First-principles data

r²SCAN predicts that Ir<sub>5</sub>Al<sub>6</sub> in Immm has an energy above hull of 8 meV/atom, a cohesive energy of 6.18 eV/atom, a states at Fermi level of 0.23 per eV per atom, an unenhanced Sommerfeld coefficient of 6.1 mJ/(mol K²), a density of 11.88 g/cm³ and a formation energy with spin-orbit coupling of -0.961 eV/atom.

r2SCAN+rVV10 gives Ba<sub>8</sub>PtN<sub>2</sub> in C2/m an energy above hull of 60 meV/atom, a cohesive energy of 3.53 eV/atom, a states at Fermi level of 0.46 per eV per atom, an unenhanced Sommerfeld coefficient of 11.9 mJ/(mol K²), a density of 3.98 g/cm³ and a formation energy with spin-orbit coupling of -0.469 eV/atom.

r²SCAN gives FeCoIr2 in I-4m2 an energy above hull of 101 meV/atom, a cohesive energy of 5.93 eV/atom, a states at Fermi level of 0.88 per eV per atom, an unenhanced Sommerfeld coefficient of 8.32 mJ/(mol K²), a density of 16.06 g/cm³ and a formation energy with spin-orbit coupling of -0.027 eV/atom.

r²SCAN predicts that Sc<sub>5</sub>Mg<sub>2</sub>NiPd<sub>2</sub> in P4/mbm has an energy above hull of 37 meV/atom, a cohesive energy of 4.10 eV/atom, a states at Fermi level of 0.73 per eV per atom, an unenhanced Sommerfeld coefficient of 17.1 mJ/(mol K²) and a density of 4.44 g/cm³.

r²SCAN gives Sc<sub>3</sub>Ni<sub>2</sub>Cu in P4/mmm an energy above hull of 0.0 meV/atom, a cohesive energy of 4.62 eV/atom, a states at Fermi level of 0.68 per eV per atom, an unenhanced Sommerfeld coefficient of 9.60 mJ/(mol K²) and a density of 5.45 g/cm³.

r²SCAN gives SrMn<sub>2</sub>Al<sub>9</sub> in P6/mmm an energy above hull of 53 meV/atom, a cohesive energy of 3.58 eV/atom, a states at Fermi level of 0.27 per eV per atom, an unenhanced Sommerfeld coefficient of 7.7 mJ/(mol K²) and a density of 3.33 g/cm³.

r2SCAN+rVV10 predicts that Ag<sub>2</sub>PbAuBr<sub>8</sub> in P2/m has an energy above hull of 82 meV/atom, a cohesive energy of 2.50 eV/atom, a states at Fermi level of 0.46 per eV per atom, an unenhanced Sommerfeld coefficient of 13.1 mJ/(mol K²), a density of 5.74 g/cm³ and a formation energy with spin-orbit coupling of -0.383 eV/atom.

r²SCAN predicts that Fe<sub>3</sub>NiSb<sub>4</sub> in P2/m has an energy above hull of 92 meV/atom, a cohesive energy of 3.59 eV/atom, a states at Fermi level of 0.54 per eV per atom, an unenhanced Sommerfeld coefficient of 10.16 mJ/(mol K²), a density of 8.11 g/cm³ and a formation energy with spin-orbit coupling of 0.020 eV/atom.

r²SCAN gives Rh<sub>5</sub>Zn<sub>3</sub> in Cmmm an energy above hull of 92 meV/atom, a cohesive energy of 4.19 eV/atom, a states at Fermi level of 0.87 per eV per atom, an unenhanced Sommerfeld coefficient of 16.48 mJ/(mol K²) and a density of 10.89 g/cm³.

r²SCAN gives Sc<sub>2</sub>CoB<sub>6</sub> in Pbam an energy above hull of 0.0 meV/atom, a cohesive energy of 6.30 eV/atom, a states at Fermi level of 0.24 per eV per atom, an unenhanced Sommerfeld coefficient of 5.04 mJ/(mol K²) and a density of 4.34 g/cm³.

r²SCAN predicts that Ti<sub>4</sub>Nb<sub>3</sub>Pt<sub>2</sub> in P-3m1 has an energy above hull of 49 meV/atom, a cohesive energy of 6.02 eV/atom, a states at Fermi level of 0.54 per eV per atom, an unenhanced Sommerfeld coefficient of 11.52 mJ/(mol K²), a density of 9.81 g/cm³ and a formation energy with spin-orbit coupling of -0.537 eV/atom.

r²SCAN predicts that V<sub>2</sub>Pd<sub>9</sub>Ga in P4/mmm has an energy above hull of 3 meV/atom, a cohesive energy of 4.44 eV/atom, a states at Fermi level of 0.57 per eV per atom, an unenhanced Sommerfeld coefficient of 16.2 mJ/(mol K²) and a density of 10.73 g/cm³.

r²SCAN gives Ca<sub>2</sub>MgNi<sub>2</sub> in Immm an energy above hull of 39 meV/atom, a cohesive energy of 3.12 eV/atom, a states at Fermi level of 0.48 per eV per atom, an unenhanced Sommerfeld coefficient of 5.70 mJ/(mol K²) and a density of 3.53 g/cm³.

r²SCAN predicts that HfNi5P in P4/mmm has an energy above hull of 46 meV/atom, a cohesive energy of 5.21 eV/atom, a states at Fermi level of 0.53 per eV per atom, an unenhanced Sommerfeld coefficient of 8.75 mJ/(mol K²), a density of 9.74 g/cm³ and a formation energy with spin-orbit coupling of -0.501 eV/atom.

r²SCAN predicts that intermetallic CeCu5Au in Pnma has an energy above hull of 0.0 meV/atom, a cohesive energy of 4.07 eV/atom, a states at Fermi level of 0.60 per eV per atom, an unenhanced Sommerfeld coefficient of 9.87 mJ/(mol K²), a density of 10.22 g/cm³ and a formation energy with spin-orbit coupling of -0.242 eV/atom.

r2SCAN+rVV10 gives Rb<sub>4</sub>RhSbBr<sub>12</sub> in P4/mmm an energy above hull of 0.0 meV/atom, a cohesive energy of 2.88 eV/atom, a states at Fermi level of 0.20 per eV per atom, an unenhanced Sommerfeld coefficient of 8.5 mJ/(mol K²), a density of 4.46 g/cm³ and a formation energy with spin-orbit coupling of -1.225 eV/atom.